Q: What does r2SCAN give for the Mössbauer signal from 119Sn nuclei in Cu2Pd3Sn (#65)?
A: The isomer shift against CaSnO3 or SnO2 (Sn) is 1.43 mm/s, the quadrupole splitting (Sn) is -0.17 mm/s, the field gradient Vzz (Sn) is 1.83 ×10²¹ V/m² and the field gradient's asymmetry (Sn) is 0.78.

Task: estimate the r2SCAN result for the Mössbauer signal from 119Sn nuclei in GaNSc4Sn (#63).
Answer: isomer shift against CaSnO3 or SnO2 (Sn) 1.77 mm/s, quadrupole splitting (Sn) 0.38 mm/s, field gradient Vzz (Sn) -4.56 ×10²¹ V/m² and field gradient's asymmetry (Sn) 0.17

Task: estimate the r²SCAN+rVV10 result for the 119Sn Mössbauer spectrum of Sr2SnSe4 (P21/c).
Answer: isomer shift against CaSnO3 or SnO2 (Sn) 1.54 mm/s, quadrupole splitting (Sn) -0.33 mm/s, field gradient Vzz (Sn) 3.47 ×10²¹ V/m² and field gradient's asymmetry (Sn) 0.97

Task: estimate the r2SCAN result for the 119Sn Mössbauer spectrum of SnRuSe (P21/c).
Answer: isomer shift against CaSnO3 or SnO2 (Sn) 2.23 mm/s, quadrupole splitting (Sn) -2.38 mm/s, field gradient Vzz (Sn) 28.1 ×10²¹ V/m² and field gradient's asymmetry (Sn) 0.36

Task: estimate the r2SCAN result for the 119Sn Mössbauer spectrum of Ca2Pd2Sn (C2/c).
Answer: isomer shift against CaSnO3 or SnO2 (Sn) 1.76 mm/s, quadrupole splitting (Sn) 0.30 mm/s, field gradient Vzz (Sn) -3.61 ×10²¹ V/m² and field gradient's asymmetry (Sn) 0.29